{"formula": "SrHfZr2N4", "sg": "R3m, no. 160", "xc": "DFT (r2SCAN)", "convex hull distance ΔE_hull [meV/atom]": 19, "atomization energy per atom [eV atom⁻¹]": 6.60, "density of states at the Fermi level [per eV per atom]": 0.21, "band-structure Sommerfeld coefficient γ_band [mJ/(mol K²)]": 3.92, "theoretical density [g/cm3]": 8.00, "spin-orbit-corrected formation energy per atom [eV atom⁻¹]": -1.764}
{"formula": "Co3Sn7", "sg": "Im-3m, no. 229", "xc": "DFT (r2SCAN)", "convex hull distance ΔE_hull [meV/atom]": 123, "atomization energy per atom [eV atom⁻¹]": 3.58, "density of states at the Fermi level [per eV per atom]": 0.32, "band-structure Sommerfeld coefficient γ_band [mJ/(mol K²)]": 7.5, "theoretical density [g/cm3]": 8.69, "spin-orbit-corrected formation energy per atom [eV atom⁻¹]": 0.126}
{"formula": "MnPd10", "sg": "C2/m, no. 12", "xc": "DFT (r2SCAN)", "convex hull distance ΔE_hull [meV/atom]": 0.0, "atomization energy per atom [eV atom⁻¹]": 4.17, "density of states at the Fermi level [per eV per atom]": 0.98, "band-structure Sommerfeld coefficient γ_band [mJ/(mol K²)]": 25.4, "theoretical density [g/cm3]": 11.32}
{"formula": "Mg2AgAu", "sg": "P4/mmm, no. 123", "xc": "DFT (r2SCAN)", "convex hull distance ΔE_hull [meV/atom]": 17, "atomization energy per atom [eV atom⁻¹]": 2.84, "density of states at the Fermi level [per eV per atom]": 0.28, "band-structure Sommerfeld coefficient γ_band [mJ/(mol K²)]": 2.60, "theoretical density [g/cm3]": 8.26, "spin-orbit-corrected formation energy per atom [eV atom⁻¹]": -0.421}
{"formula": "Ni21Sn2P6", "sg": "Fm-3m, no. 225", "xc": "DFT (r2SCAN)", "convex hull distance ΔE_hull [meV/atom]": 6, "atomization energy per atom [eV atom⁻¹]": 4.70, "density of states at the Fermi level [per eV per atom]": 0.23, "band-structure Sommerfeld coefficient γ_band [mJ/(mol K²)]": 16.0, "theoretical density [g/cm3]": 8.25, "spin-orbit-corrected formation energy per atom [eV atom⁻¹]": -0.402, "experiment": "density 7.996 g/cm³ (C6Cr23 type, single crystal, X-ray density)"}
{"formula": "ThHfCo2H6", "sg": "R-3m, no. 166", "xc": "DFT (r2SCAN)", "convex hull distance ΔE_hull [meV/atom]": 0.0, "atomization energy per atom [eV atom⁻¹]": 4.06, "density of states at the Fermi level [per eV per atom]": 0.07, "band-structure Sommerfeld coefficient γ_band [mJ/(mol K²)]": 1.6, "theoretical density [g/cm3]": 9.63, "spin-orbit-corrected formation energy per atom [eV atom⁻¹]": -0.480}
{"formula": "AgAuTe2Se2", "sg": "P2/c, no. 13", "xc": "r2SCAN+rVV10", "convex hull distance ΔE_hull [meV/atom]": 32, "atomization energy per atom [eV atom⁻¹]": 2.98, "density of states at the Fermi level [per eV per atom]": 0.05, "band-structure Sommerfeld coefficient γ_band [mJ/(mol K²)]": 0.72, "theoretical density [g/cm3]": 7.71, "spin-orbit-corrected formation energy per atom [eV atom⁻¹]": -0.076}
{"formula": "Sc2BiAs", "sg": "P63/mmc, no. 194", "xc": "DFT (r2SCAN)", "convex hull distance ΔE_hull [meV/atom]": 17, "atomization energy per atom [eV atom⁻¹]": 4.51, "density of states at the Fermi level [per eV per atom]": 0.23, "band-structure Sommerfeld coefficient γ_band [mJ/(mol K²)]": 2.16, "theoretical density [g/cm3]": 6.53, "spin-orbit-corrected formation energy per atom [eV atom⁻¹]": -1.197}
{"formula": "YbMnIrGe2", "sg": "I-4m2", "xc": "DFT (r2SCAN)", "convex hull distance ΔE_hull [meV/atom]": 0.0, "atomization energy per atom [eV atom⁻¹]": 4.71, "density of states at the Fermi level [per eV per atom]": 0.86, "band-structure Sommerfeld coefficient γ_band [mJ/(mol K²)]": 10.20, "theoretical density [g/cm3]": 10.74, "spin-orbit-corrected formation energy per atom [eV atom⁻¹]": -0.687}
{"formula": "Sc4SiAsS2", "sg": "P2/m, no. 10", "xc": "DFT (r2SCAN)", "convex hull distance ΔE_hull [meV/atom]": 26, "atomization energy per atom [eV atom⁻¹]": 5.36, "density of states at the Fermi level [per eV per atom]": 0.23, "band-structure Sommerfeld coefficient γ_band [mJ/(mol K²)]": 4.40, "theoretical density [g/cm3]": 3.75}
{"formula": "RhAuGe2", "sg": "R-3m, no. 166", "xc": "DFT (r2SCAN)", "convex hull distance ΔE_hull [meV/atom]": 141, "atomization energy per atom [eV atom⁻¹]": 4.30, "density of states at the Fermi level [per eV per atom]": 0.58, "band-structure Sommerfeld coefficient γ_band [mJ/(mol K²)]": 5.48, "theoretical density [g/cm3]": 10.69, "spin-orbit-corrected formation energy per atom [eV atom⁻¹]": -0.146}
{"formula": "BaNi3Zn2", "sg": "P6/mmm, no. 191", "xc": "DFT (r2SCAN)", "convex hull distance ΔE_hull [meV/atom]": 70, "atomization energy per atom [eV atom⁻¹]": 3.27, "density of states at the Fermi level [per eV per atom]": 0.38, "band-structure Sommerfeld coefficient γ_band [mJ/(mol K²)]": 5.40, "theoretical density [g/cm3]": 7.59}
{"formula": "ThSiS", "sg": "I4/mmm, no. 139", "xc": "DFT (r2SCAN)", "convex hull distance ΔE_hull [meV/atom]": 8, "atomization energy per atom [eV atom⁻¹]": 6.02, "density of states at the Fermi level [per eV per atom]": 0.16, "band-structure Sommerfeld coefficient γ_band [mJ/(mol K²)]": 1.11, "theoretical density [g/cm3]": 7.37, "spin-orbit-corrected formation energy per atom [eV atom⁻¹]": -1.498, "experiment": "ThSiS (tetragonal, P4/nmm): density 7.42 g/cm³ (powder, calculated from X-ray cell)"}
{"formula": "Ti4VS8", "sg": "R-3m, no. 166", "xc": "DFT (r2SCAN)", "convex hull distance ΔE_hull [meV/atom]": 38, "atomization energy per atom [eV atom⁻¹]": 5.14, "density of states at the Fermi level [per eV per atom]": 0.35, "band-structure Sommerfeld coefficient γ_band [mJ/(mol K²)]": 10.8, "theoretical density [g/cm3]": 3.47}
{"formula": "Y4Sn3", "sg": "I-43d, no. 220", "xc": "DFT (r2SCAN)", "convex hull distance ΔE_hull [meV/atom]": 0.0, "atomization energy per atom [eV atom⁻¹]": 4.64, "density of states at the Fermi level [per eV per atom]": 0.10, "band-structure Sommerfeld coefficient γ_band [mJ/(mol K²)]": 1.61, "theoretical density [g/cm3]": 5.88, "spin-orbit-corrected formation energy per atom [eV atom⁻¹]": -0.890}
{"formula": "Sc6Ni2Au", "sg": "Immm, no. 71", "xc": "DFT (r2SCAN)", "convex hull distance ΔE_hull [meV/atom]": 22, "atomization energy per atom [eV atom⁻¹]": 4.54, "density of states at the Fermi level [per eV per atom]": 1.03, "band-structure Sommerfeld coefficient γ_band [mJ/(mol K²)]": 21.87, "theoretical density [g/cm3]": 5.53, "spin-orbit-corrected formation energy per atom [eV atom⁻¹]": -0.454}
{"formula": "Pd4Pt4Ga", "sg": "I4/mmm, no. 139", "xc": "DFT (r2SCAN)", "convex hull distance ΔE_hull [meV/atom]": 2, "atomization energy per atom [eV atom⁻¹]": 4.90, "density of states at the Fermi level [per eV per atom]": 1.03, "band-structure Sommerfeld coefficient γ_band [mJ/(mol K²)]": 21.78, "theoretical density [g/cm3]": 15.81, "spin-orbit-corrected formation energy per atom [eV atom⁻¹]": -0.238}
{"formula": "MoRh2Cu", "sg": "I4/mmm, no. 139", "xc": "DFT (r2SCAN)", "convex hull distance ΔE_hull [meV/atom]": 54, "atomization energy per atom [eV atom⁻¹]": 5.24, "density of states at the Fermi level [per eV per atom]": 0.51, "band-structure Sommerfeld coefficient γ_band [mJ/(mol K²)]": 4.80, "theoretical density [g/cm3]": 11.15}
{"formula": "Zr2Ni3Si", "sg": "P63/mmc, no. 194", "xc": "DFT (r2SCAN)", "convex hull distance ΔE_hull [meV/atom]": 52, "atomization energy per atom [eV atom⁻¹]": 5.64, "density of states at the Fermi level [per eV per atom]": 0.77, "band-structure Sommerfeld coefficient γ_band [mJ/(mol K²)]": 10.86, "theoretical density [g/cm3]": 7.65}
{"formula": "Ca2Au6In3", "sg": "Cmmm", "xc": "DFT (r2SCAN)", "convex hull distance ΔE_hull [meV/atom]": 109, "atomization energy per atom [eV atom⁻¹]": 3.38, "density of states at the Fermi level [per eV per atom]": 0.37, "band-structure Sommerfeld coefficient γ_band [mJ/(mol K²)]": 9.6, "theoretical density [g/cm3]": 10.72, "spin-orbit-corrected formation energy per atom [eV atom⁻¹]": -0.472}
{"formula": "Ni5Ga3Si2", "sg": "Cmcm, no. 63", "xc": "DFT (r2SCAN)", "convex hull distance ΔE_hull [meV/atom]": 29, "atomization energy per atom [eV atom⁻¹]": 4.55, "density of states at the Fermi level [per eV per atom]": 0.34, "band-structure Sommerfeld coefficient γ_band [mJ/(mol K²)]": 8.1, "theoretical density [g/cm3]": 7.57}
{"formula": "Sc3AgZn2", "sg": "P4/mmm, no. 123", "xc": "DFT (r2SCAN)", "convex hull distance ΔE_hull [meV/atom]": 0.0, "atomization energy per atom [eV atom⁻¹]": 3.35, "density of states at the Fermi level [per eV per atom]": 0.71, "band-structure Sommerfeld coefficient γ_band [mJ/(mol K²)]": 10.08, "theoretical density [g/cm3]": 5.46}
{"formula": "La2Sc2Ge2O", "sg": "I4/mmm", "xc": "DFT (r2SCAN)", "convex hull distance ΔE_hull [meV/atom]": 0.0, "atomization energy per atom [eV atom⁻¹]": 5.46, "density of states at the Fermi level [per eV per atom]": 0.40, "band-structure Sommerfeld coefficient γ_band [mJ/(mol K²)]": 6.65, "theoretical density [g/cm3]": 5.73}
{"formula": "CsCu2Se2", "sg": "I4/mmm, no. 139", "xc": "DFT (r2SCAN)", "convex hull distance ΔE_hull [meV/atom]": 0.0, "atomization energy per atom [eV atom⁻¹]": 3.36, "density of states at the Fermi level [per eV per atom]": 0.52, "band-structure Sommerfeld coefficient γ_band [mJ/(mol K²)]": 6.20, "theoretical density [g/cm3]": 5.77}